Computed values

compound	symmetry	method	remark	result
C6H14Cl4CoSb2	P21/c	SCAN+rVV10	another spin order may be lower	magnetic moment 3.00 μB per formula unit
EuRuAs	P4/nmm	optB88-vdW+U	another spin order may be lower	net magnetic moment 7.48 μB/formula unit